Calculated properties

At the r²SCAN level, AuPdCa2N (space group No. 123) shows an absolute value of the nuclear quadrupole coupling constant of nitrogen of 1.27 MHz and a highest ν_NQR(N) of 0.950 MHz.
According to GGA-PBEsol, lead monosulfide (PbS) (space group No. 216) has a max. Γ phonon freq. (computed cell) of 223.8 1/cm.